DFT results

CaTiPt2Al (I-4m2) by r²SCAN → bulk modulus 117 GPa
a-Fe80Si7B8P5 by r²SCAN (remark: a learned potential made the glass) → density 7.15 g/cm³